## ordered LaIn₀.₅Al₂.₅ [Amm2, orthorhombic]
DFT-r2SCAN results
perceptual lightness L*: 84
a*: 0.00
color parameter b*: 3
chroma in the CIE L*a*b* colour space: 3

## quaternary Heusler MnFeNiGa [F-43m]
DFT-r2SCAN results
mean Bader charge on manganese atoms: 0.52 e
mean Bader charge on iron atoms: -0.08 e
mean Bader charge on nickel atoms: -0.50 e
mean Bader charge on gallium atoms: 0.06 e